First-principles data

r2SCAN+U gives BaSrCoWO$_{6}$ (R3m) a ΔE$_{hull}$ of 12 meV atom⁻¹ and a ρ$_{calc}$ of 7.21 g cm⁻³.
r2SCAN+rVV10 predicts that the lithium silver uranium telluride LiAgUTe$_{3}$ (Cmcm) has a ΔE$_{hull}$ of 66 meV atom⁻¹, a cohesive energy E$_{c}$ of 3.82 eV/atom, a ρ$_{calc}$ of 6.94 g cm⁻³ and a formation enthalpy with spin-orbit coupling of -0.767 eV/atom.
r2SCAN+rVV10 predicts that the silver beryllium chloride Ag$_{2}$BeCl$_{4}$ (I$\bar{4}$2m) has a ΔE$_{hull}$ of 37 meV atom⁻¹, a cohesive energy E$_{c}$ of 3.29 eV/atom and a ρ$_{calc}$ of 4.17 g cm⁻³.
r²SCAN gives chromic sulfide (Cr$_{2}$S$_{3}$) (P$\bar{3}$1c) a ΔE$_{hull}$ of 0.0 meV atom⁻¹, a cohesive energy E$_{c}$ of 4.21 eV/atom and a ρ$_{calc}$ of 3.85 g cm⁻³. Experimentally, it has a density of 3.87 g/cm³ (hexagonal). Experimentally, Cr2S3 (phase not stated) has a cohesive energy of 4.05 eV per atom (heats of formation).
r2SCAN+rVV10 gives LaCuTeS (R$\bar{3}$m) a ΔE$_{hull}$ of 112 meV atom⁻¹, a cohesive energy E$_{c}$ of 4.89 eV/atom, a ρ$_{calc}$ of 5.87 g cm⁻³ and a formation enthalpy with spin-orbit coupling of -1.399 eV/atom.
r2SCAN+rVV10 predicts that the calcium yttrium copper telluride CaYCuTe$_{3}$ (P2$_{1}$/m) has a ΔE$_{hull}$ of 18 meV atom⁻¹, a cohesive energy E$_{c}$ of 4.38 eV/atom, a ρ$_{calc}$ of 5.49 g cm⁻³ and a formation enthalpy with spin-orbit coupling of -1.333 eV/atom.
r2SCAN+rVV10 predicts that AlICl$_{6}$ (P2$_{1}$) has a ΔE$_{hull}$ of 9 meV atom⁻¹, a cohesive energy E$_{c}$ of 2.73 eV/atom, a ρ$_{calc}$ of 2.68 g cm⁻³ and a formation enthalpy with spin-orbit coupling of -1.098 eV/atom. When AlICl6 (monoclinic) is measured, the density is 2.64 g/cm³ (single crystal, X-ray density, single-crystal X-ray diffraction).
r2SCAN+rVV10 gives C16H13BrN2O2 (P-1) a ΔE$_{hull}$ of 231 meV atom⁻¹, a cohesive energy E$_{c}$ of 5.14 eV/atom and a ρ$_{calc}$ of 1.69 g cm⁻³.
r²SCAN gives SrGa2As2O7 (R32) a ΔE$_{hull}$ of 10 meV atom⁻¹, a cohesive energy E$_{c}$ of 4.77 eV/atom and a ρ$_{calc}$ of 4.18 g cm⁻³.
r2SCAN+rVV10 predicts that Fr2PbS2 (P21/c) has a ΔE$_{hull}$ of 0.0 meV atom⁻¹, a ρ$_{calc}$ of 6.06 g cm⁻³ and a formation enthalpy with spin-orbit coupling of -1.006 eV/atom.
r²SCAN predicts that CsBi4F13 (I-4) has a ΔE$_{hull}$ of 12 meV atom⁻¹, a cohesive energy E$_{c}$ of 3.85 eV/atom, a ρ$_{calc}$ of 7.13 g cm⁻³ and a formation enthalpy with spin-orbit coupling of -2.537 eV/atom.
r²SCAN predicts that Pr$_{2}$Sm$_{2}$O$_{4}$Se$_{3}$ (Amm2) (remark: 4f levels left out) has a ΔE$_{hull}$ of 0.0 meV atom⁻¹ and a ρ$_{calc}$ of 6.69 g cm⁻³.
r²SCAN gives LiAlOS (Pmc2$_{1}$) a ΔE$_{hull}$ of 71 meV atom⁻¹, a cohesive energy E$_{c}$ of 4.92 eV/atom and a ρ$_{calc}$ of 2.25 g cm⁻³.
r2SCAN+rVV10 predicts that intermetallic CsK$_{3}$ZnBi$_{2}$ (P6$_{3}$/mmc) has a ΔE$_{hull}$ of 0.0 meV atom⁻¹, a cohesive energy E$_{c}$ of 1.97 eV/atom, a ρ$_{calc}$ of 4.13 g cm⁻³ and a formation enthalpy with spin-orbit coupling of -0.481 eV/atom.
r²SCAN gives pavonite (AgBi$_{3}$S$_{5}$) a ΔE$_{hull}$ of 0.0 meV atom⁻¹, a cohesive energy E$_{c}$ of 3.10 eV/atom, a ρ$_{calc}$ of 6.60 g cm⁻³ and a formation enthalpy with spin-orbit coupling of -0.277 eV/atom. Experimentally, it has a density of 6.8 g/cm³ (pavonite, calculated from X-ray cell) and a formation enthalpy of -323.4 kJ/mol (298 K, EMF).
r2SCAN+U+rVV10 predicts that Fe$_{2}$OBr$_{3}$ (C2/m) has a ΔE$_{hull}$ of 140 meV atom⁻¹ and a ρ$_{calc}$ of 4.65 g cm⁻³.